Mn3SbO8 [P6_3mc]
functional: DFT-HSE06
computed energy gap for one spin direction: 4.61 eV

Cs3BaTc2O8 [P-3m1]
functional: DFT-HSE06
computed energy gap for one spin direction: 5.09 eV

Cu3MnS4 [Pmn21]
functional: DFT-HSE06
computed energy gap for one spin direction: 2.78 eV

Rb2BiCu3F12 [R-3m]
functional: DFT-HSE06
computed energy gap for one spin direction: 5.20 eV

Cs2Ni3RhF12 [R-3m]
functional: DFT-HSE06
computed energy gap for one spin direction: 4.56 eV

Ni3O2(BO3) [P2/m]
functional: DFT-HSE06
computed energy gap for one spin direction: 3.77 eV

YPt3O6 [Cmmm]
functional: DFT-HSE06
computed energy gap for one spin direction: 1.33 eV

YAm6O12 [R-3]
functional: DFT-HSE06
computed energy gap for one spin direction: 5.24 eV

NaLi4Pa3Se8 [R-3m]
functional: DFT-HSE06
computed energy gap for one spin direction: 2.65 eV

PdAlIrO6 [P-31c]
functional: DFT-HSE06
computed energy gap for one spin direction: 1.87 eV